Computed values

compound, symmetry, system, theory, remark, result
Hf2ZrNi4As4, Pm, at 300 K, r2SCAN, "metallic, and in good metals electrons carry most of the heat; the lattice part leaves out scattering by electrons, so may be too high", lattice thermal conductivity 4.2 W/(m K); isotopically pure lattice thermal conductivity 4.3 W/(m K); lattice thermal conductivity in 100 nm grains 2.8 W/(m K); lattice thermal diffusivity 1.7 mm²/s; isochoric heat capacity 2.44 MJ/(m³ K); heat capacity weighted anharmonic linewidth percent of frequency 1.2
SrPd₃O₆, "Cmmm, No. 65", absolute temperature 300 K, r2SCAN, -, lattice thermal conductivity (a) 35 W/(m K); lattice thermal conductivity (b) 33 W/(m K); lattice thermal conductivity (c) 37 W/(m K)
MgHgS₂, "I4̄2d, No. 122", absolute temperature 300 K, r2SCAN, -, lattice thermal conductivity (a) 1.1 W/(m K); lattice thermal conductivity (b) 1.1 W/(m K); lattice thermal conductivity (c) 1.2 W/(m K)
Ba₄In₂Te₂S₅, "P4/mbm, No. 127", absolute temperature 300 K, r2SCAN+rVV10, -, lattice thermal conductivity (a) 1.4 W/(m K); lattice thermal conductivity (b) 1.4 W/(m K); lattice thermal conductivity (c) 1.5 W/(m K)
Zn₂SnO₄, "Cmmm, No. 65", absolute temperature 600 K, r2SCAN, -, lattice thermal conductivity 5.9 W/(m K); isotopically pure lattice thermal conductivity 5.9 W/(m K); lattice thermal conductivity in 100 nm grains 4.4 W/(m K); lattice thermal diffusivity 1.8 mm²/s; isochoric heat capacity 3.30 MJ/(m³ K); heat capacity weighted anharmonic linewidth percent of frequency 5.8
Gd₂HfO₅, "Pnma, No. 62", absolute temperature 600 K, r2SCAN, -, lattice thermal conductivity 3.2 W/(m K); isotopically pure lattice thermal conductivity 3.2 W/(m K); lattice thermal conductivity in 100 nm grains 2.4 W/(m K); lattice thermal diffusivity 1.2 mm²/s; isochoric heat capacity 2.64 MJ/(m³ K); heat capacity weighted anharmonic linewidth percent of frequency 5.4
MgGa₂GeO₆, "C2/c, No. 15", absolute temperature 300 K, r2SCAN, -, lattice thermal conductivity (a) 3.7 W/(m K); lattice thermal conductivity (b) 2.9 W/(m K); lattice thermal conductivity (c) 3.4 W/(m K)
Mg₆SeS₅, "C2/m, No. 12", absolute temperature 300 K, r2SCAN, -, lattice thermal conductivity (a) 6.5 W/(m K); lattice thermal conductivity (b) 6.1 W/(m K); lattice thermal conductivity (c) 6.5 W/(m K)
MgSeO4, Cmcm, at 300 K, r2SCAN, -, lattice thermal conductivity 8.7 W/(m K); isotopically pure lattice thermal conductivity 8.8 W/(m K); lattice thermal conductivity in 100 nm grains 6.3 W/(m K); lattice thermal diffusivity 3.6 mm²/s; isochoric heat capacity 2.43 MJ/(m³ K); heat capacity weighted anharmonic linewidth percent of frequency 1.8
ZnInGaSe₄, "I4̄, No. 82", absolute temperature 600 K, r2SCAN+rVV10, -, lattice thermal conductivity (a) 3.0 W/(m K); lattice thermal conductivity (b) 3.0 W/(m K); lattice thermal conductivity (c) 2.9 W/(m K)
BaSrS₂, "R3̄m, No. 166", absolute temperature 600 K, r2SCAN+rVV10, -, lattice thermal conductivity (a) 2.8 W/(m K); lattice thermal conductivity (b) 2.8 W/(m K); lattice thermal conductivity (c) 2.9 W/(m K)
YAsP4, P21/m, at 600 K, r2SCAN, -, lattice thermal conductivity 3.9 W/(m K); isotopically pure lattice thermal conductivity 3.9 W/(m K); lattice thermal conductivity in 100 nm grains 2.7 W/(m K); lattice thermal diffusivity 2.0 mm²/s; isochoric heat capacity 1.89 MJ/(m³ K); heat capacity weighted anharmonic linewidth percent of frequency 2.1
Ag₃GeP₇, "P2₁/m, No. 11", absolute temperature 600 K, r2SCAN, -, lattice thermal conductivity 1.2 W/(m K); isotopically pure lattice thermal conductivity 1.2 W/(m K); lattice thermal conductivity in 100 nm grains 0.90 W/(m K); lattice thermal diffusivity 0.56 mm²/s; isochoric heat capacity 2.08 MJ/(m³ K); heat capacity weighted anharmonic linewidth percent of frequency 4.8
Mg30MnFeO32, Pmmm, at 600 K, r2SCAN+U, -, lattice thermal conductivity (a) 14 W/(m K); lattice thermal conductivity (b) 14 W/(m K); lattice thermal conductivity (c) 13 W/(m K)
Cd₂OTe, "I4̄2d, No. 122", absolute temperature 300 K, r2SCAN, -, lattice thermal conductivity (a) 2.4 W/(m K); lattice thermal conductivity (b) 2.4 W/(m K); lattice thermal conductivity (c) 2.3 W/(m K)
Sr₅CaTe₆, "C2/m, No. 12", absolute temperature 300 K, r2SCAN+rVV10, -, lattice thermal conductivity (a) 7.0 W/(m K); lattice thermal conductivity (b) 6.3 W/(m K); lattice thermal conductivity (c) 7.1 W/(m K)
Sr₃SbN, "P6₃/mmc, No. 194", absolute temperature 600 K, r2SCAN+rVV10, -, lattice thermal conductivity (a) 0.77 W/(m K); lattice thermal conductivity (b) 0.77 W/(m K); lattice thermal conductivity (c) 2.7 W/(m K)
gamma-LiAlSiO₄, -, absolute temperature 300 K, r2SCAN, -, lattice thermal conductivity 7.8 W/(m K); isotopically pure lattice thermal conductivity 7.9 W/(m K); lattice thermal conductivity in 100 nm grains 5.0 W/(m K); lattice thermal diffusivity 3.4 mm²/s; isochoric heat capacity 2.28 MJ/(m³ K); heat capacity weighted anharmonic linewidth percent of frequency 1.5
BaYAgS3, Cmcm, at 300 K, r2SCAN, -, lattice thermal conductivity 2.0 W/(m K); isotopically pure lattice thermal conductivity 2.0 W/(m K); lattice thermal conductivity in 100 nm grains 1.5 W/(m K); lattice thermal diffusivity 1.2 mm²/s; isochoric heat capacity 1.60 MJ/(m³ K); heat capacity weighted anharmonic linewidth percent of frequency 2.7
Nd2CoMnO6, P21/c, at 300 K, r2SCAN+U, -, lattice thermal conductivity (a) 6.2 W/(m K); lattice thermal conductivity (b) 4.8 W/(m K); lattice thermal conductivity (c) 6.6 W/(m K)
majindeite (Mg₂Mo₃O₈), -, absolute temperature 300 K, r2SCAN+U, -, lattice thermal conductivity (a) 23 W/(m K); lattice thermal conductivity (b) 23 W/(m K); lattice thermal conductivity (c) 12 W/(m K)
Ca₆PtO₈, "Fm3̄m, No. 225", absolute temperature 600 K, r2SCAN, -, lattice thermal conductivity 5.7 W/(m K); isotopically pure lattice thermal conductivity 5.8 W/(m K); lattice thermal conductivity in 100 nm grains 4.0 W/(m K); lattice thermal diffusivity 2.1 mm²/s; isochoric heat capacity 2.79 MJ/(m³ K); heat capacity weighted anharmonic linewidth percent of frequency 3.2
YTiO3, Cc, at 300 K, r2SCAN+U, -, lattice thermal conductivity 5.1 W/(m K); isotopically pure lattice thermal conductivity 5.1 W/(m K); lattice thermal conductivity in 100 nm grains 3.3 W/(m K); lattice thermal diffusivity 2.0 mm²/s; isochoric heat capacity 2.54 MJ/(m³ K); heat capacity weighted anharmonic linewidth percent of frequency 2.2
MnIn₂Cr₂S₆, "C2/m, No. 12", absolute temperature 300 K, r2SCAN, "metallic, and in good metals electrons carry most of the heat; the lattice part leaves out scattering by electrons, so may be too high", lattice thermal conductivity (a) 2.4 W/(m K); lattice thermal conductivity (b) 2.1 W/(m K); lattice thermal conductivity (c) 2.0 W/(m K)
hexagonal perovskite RbMgH3, P63/mmc, at 300 K, r2SCAN, -, lattice thermal conductivity 6.6 W/(m K); isotopically pure lattice thermal conductivity 7.0 W/(m K); lattice thermal conductivity in 100 nm grains 3.4 W/(m K); lattice thermal diffusivity 4.0 mm²/s; isochoric heat capacity 1.64 MJ/(m³ K); heat capacity weighted anharmonic linewidth percent of frequency 2.7
Mg₂MnF₆, "P3̄1m, No. 162", absolute temperature 300 K, r2SCAN+U, -, lattice thermal conductivity (a) 8.8 W/(m K); lattice thermal conductivity (b) 8.8 W/(m K); lattice thermal conductivity (c) 6.8 W/(m K)
Li₂CdZrF₈, "I4̄, No. 82", absolute temperature 300 K, r2SCAN, -, lattice thermal conductivity (a) 2.9 W/(m K); lattice thermal conductivity (b) 2.9 W/(m K); lattice thermal conductivity (c) 3.3 W/(m K)
Ca₅Ge₂P₆, "Pbam, No. 55", absolute temperature 300 K, r2SCAN, -, lattice thermal conductivity (a) 2.9 W/(m K); lattice thermal conductivity (b) 1.9 W/(m K); lattice thermal conductivity (c) 5.4 W/(m K)
CrSbSe, "P2₁3, No. 198", absolute temperature 600 K, r2SCAN, -, lattice thermal conductivity 6.4 W/(m K); isotopically pure lattice thermal conductivity 6.5 W/(m K); lattice thermal conductivity in 100 nm grains 3.9 W/(m K); lattice thermal diffusivity 3.4 mm²/s; isochoric heat capacity 1.87 MJ/(m³ K); heat capacity weighted anharmonic linewidth percent of frequency 1.5
FeTh₂S₅, "C2/c, No. 15", absolute temperature 300 K, r2SCAN, -, lattice thermal conductivity 1.9 W/(m K); isotopically pure lattice thermal conductivity 1.9 W/(m K); lattice thermal conductivity in 100 nm grains 1.4 W/(m K); lattice thermal diffusivity 1.1 mm²/s; isochoric heat capacity 1.78 MJ/(m³ K); heat capacity weighted anharmonic linewidth percent of frequency 3.0
Ga2CrMoO6, C2/c, at 600 K, r2SCAN+U, -, lattice thermal conductivity (a) 8.8 W/(m K); lattice thermal conductivity (b) 11 W/(m K); lattice thermal conductivity (c) 14 W/(m K)
Mg2Sc3CrS8, R-3m, at 300 K, r2SCAN, -, lattice thermal conductivity 12 W/(m K); isotopically pure lattice thermal conductivity 12 W/(m K); lattice thermal conductivity in 100 nm grains 5.4 W/(m K); lattice thermal diffusivity 6.6 mm²/s; isochoric heat capacity 1.76 MJ/(m³ K); heat capacity weighted anharmonic linewidth percent of frequency 0.99